First-principles data

## hexagonal gallium nitride, In_Ga-Be_Ga associate
HSE06 results
remark: shallow levels aren't counted
maximum stable charge: 0 e
lowest stable charge state: -1 e

## diamond cubic silicon [No. 227], Zn_Si-B_Si associate
HSE06 results
remark: shallow levels aren't counted
maximum stable charge: 0 e
lowest stable charge state: -2 e